Simulation summary

Q: What does Boltzmann equation in r2SCAN+U, with Hf's mass set to 12 give for HfWO4 in I41/amd (temperature: 300, mass of: Hf, mass: 12.0)?
A: The mean width of the phonons, as a share of their frequency, at 300 K by the Boltzmann equation in r2SCAN+U, with one element's mass changed is 2.31 %, the share of the lattice thermal conductivity that is tunnelling between modes at 300 K by the Boltzmann equation in r2SCAN+U, with one element's mass changed is 7.34 %, the share of the heat-carrying phonons' scattering that is by four-phonon collisions at 300 K by the Boltzmann equation in r2SCAN+U, with one element's mass changed is 3.0 % and the free path beyond which half of the heat is carried at 300 K by the Boltzmann equation in r2SCAN+U, with one element's mass changed is 40.6 nm.

Q: What does Boltzmann equation in r2SCAN+U, with Ge's mass set to 28.1 give for Ni2GeO4 in Fd-3m (temperature: 300, mass of: Ge, mass: 28.1)?
A: The mean width of the phonons, as a share of their frequency, at 300 K by the Boltzmann equation in r2SCAN+U, with one element's mass changed is 0.93 %, the share of the lattice thermal conductivity that is tunnelling between modes at 300 K by the Boltzmann equation in r2SCAN+U, with one element's mass changed is 1.36 %, the share of the heat-carrying phonons' scattering that is by four-phonon collisions at 300 K by the Boltzmann equation in r2SCAN+U, with one element's mass changed is 3.0 % and the free path beyond which half of the heat is carried at 300 K by the Boltzmann equation in r2SCAN+U, with one element's mass changed is 189.7 nm.